With HSE06 hybrid DFT, we obtain for Ra₄CaU₃O₁₂ in #12 a theoretical energy band gap of 2.05 eV.
With r2SCAN meta-GGA, we obtain for La4Au3Ge in Pmm2 a bulk modulus under hydrostatic loading of 67.2 GPa.
With HSE06 hybrid DFT, we obtain for TlErSe₂ in #166 an intrinsic Saa(900 K) of 164 μV/K and an intrinsic Seebeck coefficient along the c axis at 900 K of 576 μV/K.
With r2SCAN meta-GGA, we obtain for VCoIr in #194 a reflectance at 450 nm of 67 %, a reflectance at 550 nm of 64 %, a reflectance at 633 nm of 62 % and a reflectance at 650 nm of 62 %.
Calculations on K₂Sc₂SnS₆ in #12 (T = 600 K) with r2SCAN+rVV10 yield a median mean free path (MFP) of heat-conducting phonons of 11 nm, a median vg of heat-carrying phonons of 2.8 km/s and a median lifetime of heat-carrying phonons of 3.4 ps.
Calculations on Ba6Au3Bi in P21/m with r2SCAN meta-GGA yield a ħω_p of 1.27 eV, a Fermi-surface rms average of vF of 2.16 ×10⁵ m/s, a ρ0λ product of 70.9 ×10⁻¹⁶ Ω m², a minimum plasma frequency of 1.11 eV, a ħω_p (max) of 1.45 eV and a ρλ product along the best axis of 56.3 ×10⁻¹⁶ Ω m².
With r2SCAN meta-GGA, we obtain for LuB₂C in #55 a Lu 5d PDOS per atom integrated over occupied states of 2.0, a centre of gravity of the occupied Lu 5d states with respect to the Fermi energy of -4.58 eV, a Lu 4f PDOS per atom integrated over occupied states of 14, a centre of gravity of the occupied Lu 4f states with respect to the Fermi energy of -4.72 eV, a B 2p PDOS per atom integrated over occupied states of 2.4 and a centre of gravity of the occupied B 2p states with respect to the Fermi energy of -5.39 eV.
Calculations on SrLa₅As₆ in #12 with r2SCAN+rVV10 yield a mean net atomic charge of Sr from Bader analysis of 1.42 e, a mean net atomic charge of La from Bader analysis of 1.67 e and a mean net atomic charge of As from Bader analysis of -1.63 e.
Calculations on Sc₂Hf₃N₄ in #12 with isotropic Eliashberg theory in r2SCAN yield a Tc (isotropic Migdal–Eliashberg) of 1.9 K.
With r2SCAN meta-GGA, we obtain for GeBi₂S₄ in #119 a theoretical density of 5.970 g/cm³, a mean distance to the closest neighbouring atom of 2.745 Å, a lattice constant a of 5.591 Å, a c of 11.01 Å and a mean distance between the S site and its first-shell neighbors of 2.786 Å.
Calculations on Sc2IrO6 in P42/mnm with r2SCAN meta-GGA yield a highest spin moment in any atom-centred sphere of 1.10 μ_B and an energy of the lowest competing magnetic order relative to the lowest altermagnetic order of -57 meV per magnetic atom.
With r2SCAN meta-GGA, we obtain for A15 V₃Au in #223 (T = 300 K) a cubic force at classical thermal amplitudes (% of harmonic) of 13, a four-phonon scattering as a percentage of all scattering of heat-carrying phonons of 4 and an off-diagonal contribution to lattice thermal conductivity in percent of 1.